First-principles data

compound, method, remark, result
4H-CdBr2 (0001) [4H polytype]/tetragonal Pr2O2Te (101), r²SCAN+rVV10, -, work of separation 0.312 J m⁻²; closest atomic contact across the interface 3.30 Å; interface dipole 0.709 eV
trigonal ZrTe2 (0001)/trigonal CaZn2As2 (0001), r²SCAN+rVV10, this method failed a lab check: work of separation, work of separation 0.585 J m⁻²